Calculated properties

Formula & Symmetry & Case & Method & Remark & Result & measured \\
\hline
Lu2CrH6 & Fm-3m & - & r²SCAN & - & average net Bader charge per Lu atom 1.78 e; average net Bader charge per Cr atom 0.31 e; average net Bader charge per H atom -0.64 e & - \\
AgCoF4 & Cmmm & - & r2SCAN+U shifted to the HSE06 gap & - & n(0) 1.93; electronic contribution to the dielectric constant 3.74; refractive index at a wavelength of 589 nm 2.47; long-wavelength Δn 0.647; birefringence (λ = 589 nm) 1.596; absorption threshold for vertical transitions at α = 1 μm⁻¹ 2.23 eV & - \\
Sc4ZrPt5 & P4/mmm & - & r²SCAN & - & visible light transmission (VLT) through a 10 nm film 53 %; hyperbolic spectral bandwidth Δ(ħω) 0.00 eV; mean imaginary dielectric constant ε₂ due to interband transitions at wavelengths of 800 to 2500 nm 15 & - \\
rock-salt MnN & Fm-3m & - & PBEsol & not the ground state & density of states within about 0.4 eV of the Fermi energy 0.619 states/eV per atom; spin polarisation in the vicinity of the Fermi level -22.71 %; largest local magnetic moment (spin contribution) 2.385 μ_B & MnN (θ, tetragonally distorted rocksalt, I4/mmm): ordered moment 3.3 μB (for Mn, 298 K, neutron powder diffraction) \\
Na2SrUS4 & I-4m2 & - & r²SCAN & - & average net Bader charge per Na atom 0.86 e; average net Bader charge per Sr atom 1.51 e; average net Bader charge per U atom 2.14 e; average net Bader charge per S atom -1.34 e & - \\
NbPdSn & P6_3/mmc & - & r²SCAN & - & plasma energy ħω_p 3.03 eV; √⟨v_F²⟩ 2.77 ×10⁵ m/s; product of resistivity and mean free path 16.7 ×10⁻¹⁶ Ω m²; lowest free-carrier plasma energy 2.80 eV; largest principal value of ωp 3.46 eV; ρλ product along the best axis 13.5 ×10⁻¹⁶ Ω m² & - \\
KNaSe3 & Cmc21 & - & HSE06 & - & calculated smallest valence-to-conduction band separation at the same k-point 1.78 eV; calculated energy gap including spin-orbit interaction 1.59 eV & - \\
TbNiGa4 & Cmcm & - & r²SCAN & - & ρ 8.18 g cm⁻³; E_compound − E_competing phases 4 meV/atom; total DOS at the Fermi energy 0.30 per eV per atom & - \\
Zr3Pd3Sb4 & I-43d & - & HSE06 & - & calculated band gap Eg 0.83 eV & - \\
Pb3SSeTe & C2/m & - & r²SCAN & - & heat of formation -0.61 eV/atom & - \\
InSbSeTe2 & R-3m & - & rev-vdW-DF2 & - & heat of formation -0.25 eV/atom & - \\
LiNi6Si4 & P-6m2 & elements: Ni and Si & r²SCAN & - & ΔE for the lowest-energy Ni↔Si site swap 2.18 eV & - \\
NaWF5 & C2/c & - & r2SCAN+U shifted to the HSE06 gap & - & calculated absorption onset energy minus bandgap 1.04 eV; absorption threshold for vertical transitions at α = 10 μm⁻¹ 4.29 eV; coefficient of direct absorption for 589 nm light 0.00 per μm; theoretical maximum power conversion efficiency of a 0.5 μm thick solar cell from direct absorption 0.5 % & - \\
Sc4AsSe3 & I4/mmm & - & isotropic Eliashberg theory in r2SCAN & - & Tc from the isotropic Eliashberg equations using r2SCAN with any SOC correction applied 0.2 K & - \\
chalcopyrite cadmium germanium diarsenide(101) & - & outermost layer a half layer of As, subsurface Cd, from the bulk band edges & HSE06 & - & surface IP 4.70 eV & - \\
HfScZnGa & F-43m & - & MS-B86bl & - & calculated band gap Eg 0.00 eV & - \\
C2H10CdCl4N2 & P21/c & - & r2SCAN+rVV10 & - & in-plane electron effective mass 0.56 m₀; density-of-states mass of conduction electrons 0.60 m₀; effective density of states for electrons at T = 300 K 1.2e+19 cm^-3; energy offset of the second conduction band from the first 2.24 eV; mh 1.5 m₀; in-plane hole effective mass 2.7 m₀ & - \\
Sc2Co & C2/m & - & r²SCAN & - & electric field gradient (EFG) Vzz at cobalt nuclei -4.32 ×10²¹ V/m²; (Vxx − Vyy)/Vzz at the Co site 0.17; magnitude of the Co quadrupole coupling constant 43.9 MHz; position of the highest-frequency peak in the cobalt NQR spectrum 9.38 MHz & - \\
CsTb2Ag3Te5 & Cmcm & - & r2SCAN+rVV10 & 4f levels left out & E above hull 0.0 meV/atom; ρ 6.90 g cm⁻³; formation energy per atom including spin-orbit coupling -1.040 eV/atom & - \\
Tb2MgPd2 & P4/mbm & - & r²SCAN & - & C11 104 GPa; C12 66.5 GPa; C13 70.8 GPa; C33 111 GPa; C44 35.7 GPa; C66 34.3 GPa & - \\
K2CuTaSe4 & Fddd & - & r2SCAN and r2SCAN+rVV10 & - & static relative permittivity 7.7 & - \\
Mo4Co4SiGe3 & P-43m & - & PET-OMat-S (machine-learned potential) & - & K0 174 GPa & - \\
beta-protactinium hydride & - & - & r²SCAN & - & real part of the dielectric function at 633 nm 1.0; imaginary part of the dielectric constant at a wavelength of 633 nm 7.2 & - \\
Ca4GeI4 & C2/m & - & HSE06 & - & calculated smallest valence-to-conduction band separation at the same k-point 1.20 eV; calculated energy gap including spin-orbit interaction 1.10 eV; calculated direct band gap with SOC 1.20 eV & - \\